Cu2MgSbS4 (space group I-42m, #121) was studied in r²SCAN, where its unit cell volume (Z = 2) equals 340.6 Å³.

Zr2Cd (space group I4/mmm, #139) was studied in PBE, where its unit cell volume (6 atoms) equals 134.6 Å³ and its volume per atom equals 22.44 Å³.

Ta7W (space group Cmmm, #65) was studied in EAM (force field), where its unit cell volume equals 282.9 Å³ and its number of formula units Z equals 2.

Rb3Lu2ScPo6 (space group C2/m, #12) was studied in HSE06, where its unit cell volume equals 921.1 Å³ and its number of formula units Z equals 2.

Within PBEsol+D3(BJ), zinc oxide (space group R3m, #160) is found to have a unit cell volume (hexagonal axes) of 275.9 Å³, a number of atoms in the cell of 24 and a volume per atom of 11.50 Å³.

GaPSiS (space group P3m1, #156) was studied in PET-OMat-S+D3(BJ) (machine-learned potential), where its unit cell volume equals 81.45 Å³, its number of atoms in the cell equals 4 and its volume per atom equals 20.36 Å³.

MgGa2Te4 (space group P-3m1, #164) was studied in HSE06+D3, where its unit cell volume equals 203.8 Å³ and its number of formula units Z equals 1.

Within SevenNet-l3i5 (machine-learned potential), CeLaTa2Te2 (space group P4mm) is found to have a unit cell volume (Z = 1) of 177.7 Å³.